Simulation summary

Task: estimate the HSE06 result for N on O's site in H-type La2Si2O7 (space group P-1) (site 2i at 0.3 0.9 0.98).
Answer: (3+/2+) CTL above the VBM 1.42 eV, (3+/2+) CTL below the CBM 5.46 eV, (0/−) CTL above the VBM 2.15 eV and (0/−) CTL below the CBM 4.73 eV

Task: estimate the r2SCAN+rVV10 result for BaSrMnTe3 (space group Cmcm).
Answer: heat of formation -1.56 eV/atom

Task: estimate the optB88-vdW result for a CaTiN2(100) slab (space group Pmmn) (5.4 Å film).
Answer: surface ionisation energy 3.87 eV

Task: estimate the r²SCAN result for V6Mo2Mn (space group C2/m).
Answer: V 3d partial density of states at the Fermi level per eV per V atom 0.91, Mo 4d partial density of states at the Fermi level per eV per Mo atom 0.39 and Mn 3d partial density of states at the Fermi level per eV per Mn atom 0.52

Task: estimate the LDA result for ordered PtTe0.25S0.75Se (space group Cm).
Answer: N(E) within ~0.4 eV of E_F 0.229 states/eV per atom

Q: What does rMS-RPBEl give for BeZnSeTe (space group Pmm2) (+1% uniaxial strain along [001])?
A: The E(ε) − E(0) is 0.520 meV atom⁻¹ and the stress along the uniaxial loading direction (positive for tension) is 0.671 GPa.

Q: What does r²SCAN give for Cu2NiGeS4 (space group C2)?
A: The elastic constant C11 is 129 GPa, the elastic constant C12 is 66.0 GPa, the elastic constant C13 is 50.9 GPa, the elastic constant C22 is 115 GPa, the elastic constant C23 is 73.1 GPa and the elastic constant C33 is 129 GPa.

Q: What does r2SCAN+U give for zinc-blende cobaltous oxide (at 300 K)?
A: The median mean free path Λ of thermal energy carriers is 140 nm, the median group velocity of heat-carrying phonons is 3.2 km s⁻¹ and the thermal-conductivity-weighted median phonon lifetime is 37 ps.

Task: estimate the r2SCAN+rVV10 with HSE06 band edges result for the cubic NaF (100)/cubic MgTe2 (100) interface.
Answer: VBM of NaF relative to MgTe2 -3.12 eV and CBM of NaF relative to MgTe2 3.97 eV

Q: What does PBEsol give for Ni2InSn3 (space group Pn-3m)?
A: The N(E) within ~0.4 eV of E_F is 0.348 states/eV per atom and the largest normal-mode wavenumber at the simulation cell's Brillouin-zone center is 194.0 cm⁻¹.

Q: What does PET-OMAD-S (machine-learned potential) give for Al7P2As5 (space group R3m)?
A: The heat of formation is -0.46 eV/atom.

Task: estimate the r2SCAN+rVV10 result for C10H16ClNO (space group P2_1).
Answer: Bader volume averaged over C sites 10.2 Å³, Bader volume averaged over H sites 5.8 Å³, Bader volume averaged over O sites 15.1 Å³, Bader volume averaged over N sites 10.2 Å³ and Bader volume averaged over Cl sites 34.8 Å³